Simulation summary

Task: estimate the r²SCAN+rVV10 result for Sr$_2$ICl$_3$ (Amm2).
Answer: convex hull distance ΔE$_{hull}$ 94 meV atom⁻¹, crystal binding energy relative to isolated atoms 4.15 eV/atom, density ρ 3.13 g/cc and ΔH$_f$ (incl. SOC) -2.603 eV/atom

Task: estimate the r²SCAN+rVV10 result for Cs$_2$CeScSe$_4$ (P$\bar{3}$m1).
Answer: convex hull distance ΔE$_{hull}$ 31 meV atom⁻¹, crystal binding energy relative to isolated atoms 4.53 eV/atom and density ρ 5.02 g/cc

Task: estimate the r²SCAN result for Ac$_2$MgSnS$_6$ (P2$_1$/c).
Answer: convex hull distance ΔE$_{hull}$ 10 meV atom⁻¹, crystal binding energy relative to isolated atoms 4.74 eV/atom, density ρ 5.46 g/cc and ΔH$_f$ (incl. SOC) -1.758 eV/atom

Task: estimate the r²SCAN+rVV10 result for NaTlBeCl4 (P21/m).
Answer: convex hull distance ΔE$_{hull}$ 7 meV atom⁻¹, crystal binding energy relative to isolated atoms 3.52 eV/atom, density ρ 3.78 g/cc and ΔH$_f$ (incl. SOC) -1.690 eV/atom

Task: estimate the r²SCAN+U result for CuMnSbO$_6$ (P4$_2$nm).
Answer: convex hull distance ΔE$_{hull}$ 61 meV atom⁻¹, density ρ 6.09 g/cc and ΔH$_f$ (incl. SOC) -1.368 eV/atom

Q: What does r²SCAN give for monoclinic Na3Pb2US6 (C2/m)?
A: The convex hull distance ΔE$_{hull}$ is 0.0 meV atom⁻¹, the crystal binding energy relative to isolated atoms is 3.97 eV/atom, the density ρ is 5.19 g/cc and the ΔH$_f$ (incl. SOC) is -1.266 eV/atom.

Q: What does r²SCAN give for Na$_4$YbGe$_2$Se$_6$ (C2)?
A: The convex hull distance ΔE$_{hull}$ is 13 meV atom⁻¹, the crystal binding energy relative to isolated atoms is 3.42 eV/atom, the density ρ is 4.51 g/cc and the ΔH$_f$ (incl. SOC) is -1.169 eV/atom.

Q: What does r²SCAN+rVV10 give for Rb$_2$SnI$_2$Cl$_2$ (I4/mmm)?
A: The convex hull distance ΔE$_{hull}$ is 32 meV atom⁻¹, the crystal binding energy relative to isolated atoms is 3.05 eV/atom, the density ρ is 3.72 g/cc and the ΔH$_f$ (incl. SOC) is -1.517 eV/atom.

Task: estimate the r²SCAN+U result for MgMn$_5$O$_7$F (R3m).
Answer: convex hull distance ΔE$_{hull}$ 53 meV atom⁻¹ and density ρ 4.46 g/cc

Task: estimate the r²SCAN+rVV10 result for Cs$_2$LiAlBi$_2$ (Ibam).
Answer: convex hull distance ΔE$_{hull}$ 0.0 meV atom⁻¹, crystal binding energy relative to isolated atoms 2.55 eV/atom, density ρ 5.51 g/cc and ΔH$_f$ (incl. SOC) -0.533 eV/atom

Task: estimate the r²SCAN result for Sr$_2$GaIrO$_6$ (P2$_1$/c).
Answer: convex hull distance ΔE$_{hull}$ 16 meV atom⁻¹, crystal binding energy relative to isolated atoms 5.20 eV/atom, density ρ 7.41 g/cc and ΔH$_f$ (incl. SOC) -2.158 eV/atom

Q: What does r²SCAN give for Cs2AcPuO6 (Fm-3m)?
A: The convex hull distance ΔE$_{hull}$ is 0.0 meV atom⁻¹, the crystal binding energy relative to isolated atoms is 5.18 eV/atom, the density ρ is 7.44 g/cc and the ΔH$_f$ (incl. SOC) is -2.727 eV/atom.

Task: estimate the r²SCAN+rVV10 result for monoclinic Cs2AcBiS4 (P2/m).
Answer: convex hull distance ΔE$_{hull}$ 8 meV atom⁻¹, crystal binding energy relative to isolated atoms 4.09 eV/atom, density ρ 5.33 g/cc and ΔH$_f$ (incl. SOC) -1.510 eV/atom

Task: estimate the r²SCAN+rVV10 result for K$_3$Na$_5$Cl$_8$ (R$\bar{3}$m).
Answer: convex hull distance ΔE$_{hull}$ 24 meV atom⁻¹, crystal binding energy relative to isolated atoms 3.36 eV/atom and density ρ 2.16 g/cc

Task: estimate the r²SCAN result for Cu$_2$NiPS$_4$ (I$\bar{4}$).
Answer: convex hull distance ΔE$_{hull}$ 82 meV atom⁻¹, crystal binding energy relative to isolated atoms 3.78 eV/atom and density ρ 4.22 g/cc

Task: estimate the r²SCAN+U result for CuOsF7 (Imma).
Answer: convex hull distance ΔE$_{hull}$ 4 meV atom⁻¹, density ρ 4.71 g/cc and ΔH$_f$ (incl. SOC) -1.961 eV/atom

Task: estimate the r²SCAN result for argyrodite (Ag$_8$GeS$_6$).
Answer: convex hull distance ΔE$_{hull}$ 0.0 meV atom⁻¹, crystal binding energy relative to isolated atoms 3.20 eV/atom and density ρ 6.20 g/cc
As measured, it has a density of 6.21 g/cm³ (argyrodite, 298 K, directly measured, below X-ray density).

Q: What does r²SCAN give for Ag$_7$TaS$_6$ (Cm)?
A: The convex hull distance ΔE$_{hull}$ is 16 meV atom⁻¹, the crystal binding energy relative to isolated atoms is 3.64 eV/atom, the density ρ is 6.28 g/cc and the ΔH$_f$ (incl. SOC) is -0.363 eV/atom.

Task: estimate the r²SCAN result for Na2PbV2O7 (R32).
Answer: convex hull distance ΔE$_{hull}$ 76 meV atom⁻¹, crystal binding energy relative to isolated atoms 5.10 eV/atom, density ρ 3.44 g/cc and ΔH$_f$ (incl. SOC) -2.218 eV/atom

Q: What does r²SCAN give for GdNbO$_4$ (gadolinium niobate) (P2/c)?
A: The convex hull distance ΔE$_{hull}$ is 0.0 meV atom⁻¹, the crystal binding energy relative to isolated atoms is 7.05 eV/atom and the density ρ is 6.90 g/cc.

Task: estimate the r²SCAN+rVV10 result for Tl3SbS3 (R3m).
Answer: convex hull distance ΔE$_{hull}$ 0.0 meV atom⁻¹, crystal binding energy relative to isolated atoms 3.15 eV/atom, density ρ 7.13 g/cc and ΔH$_f$ (incl. SOC) -0.368 eV/atom

Task: estimate the r²SCAN+rVV10 result for C$_{10}$H$_{12}$CuN$_6$S$_2$ (P2$_1$/c).
Answer: convex hull distance ΔE$_{hull}$ 213 meV atom⁻¹, crystal binding energy relative to isolated atoms 4.66 eV/atom and density ρ 1.74 g/cc

Task: estimate the r²SCAN+rVV10 result for NaTlIn$_2$Cl$_4$ (P2/m).
Answer: convex hull distance ΔE$_{hull}$ 93 meV atom⁻¹, crystal binding energy relative to isolated atoms 3.02 eV/atom, density ρ 4.24 g/cc and ΔH$_f$ (incl. SOC) -1.237 eV/atom

Task: estimate the r²SCAN result for K$_2$GeO$_2$S (C2/m).
Answer: convex hull distance ΔE$_{hull}$ 35 meV atom⁻¹, crystal binding energy relative to isolated atoms 4.01 eV/atom and density ρ 2.76 g/cc

Q: What does r²SCAN+rVV10 give for Na$_2$TbAcSe$_4$ (P2/m) (remark: 4f levels left out)?
A: The convex hull distance ΔE$_{hull}$ is 23 meV atom⁻¹, the density ρ is 5.61 g/cc and the ΔH$_f$ (incl. SOC) is -1.963 eV/atom.

Q: What does r²SCAN give for AcO(OH) (P21)?
A: The convex hull distance ΔE$_{hull}$ is 0.0 meV atom⁻¹, the crystal binding energy relative to isolated atoms is 5.63 eV/atom, the density ρ is 7.35 g/cc and the ΔH$_f$ (incl. SOC) is -2.741 eV/atom.

Task: estimate the r²SCAN+U result for SrCaMnF6 (P312).
Answer: convex hull distance ΔE$_{hull}$ 119 meV atom⁻¹ and density ρ 3.51 g/cc

Q: What does r²SCAN give for BaLaGa$_3$O$_7$ (Cmm2)?
A: The convex hull distance ΔE$_{hull}$ is 0.0 meV atom⁻¹, the crystal binding energy relative to isolated atoms is 5.54 eV/atom and the density ρ is 5.49 g/cc.

Q: What does r²SCAN+rVV10 give for Rb$_2$HfBr$_4$Cl$_2$ (C2/m)?
A: The convex hull distance ΔE$_{hull}$ is 1 meV atom⁻¹, the crystal binding energy relative to isolated atoms is 3.91 eV/atom, the density ρ is 4.36 g/cc and the ΔH$_f$ (incl. SOC) is -2.025 eV/atom.

Task: estimate the r²SCAN+rVV10 result for Ag3PuCl6 (R-3).
Answer: convex hull distance ΔE$_{hull}$ 52 meV atom⁻¹, crystal binding energy relative to isolated atoms 3.47 eV/atom, density ρ 5.11 g/cc and ΔH$_f$ (incl. SOC) -1.342 eV/atom

Task: estimate the r²SCAN+U result for HgMnO$_3$ (P$\bar{1}$).
Answer: convex hull distance ΔE$_{hull}$ 44 meV atom⁻¹, density ρ 8.42 g/cc and ΔH$_f$ (incl. SOC) -1.251 eV/atom

Task: estimate the r²SCAN+U+rVV10 result for FeSeCl$_7$ (P1).
Answer: convex hull distance ΔE$_{hull}$ 19 meV atom⁻¹ and density ρ 2.66 g/cc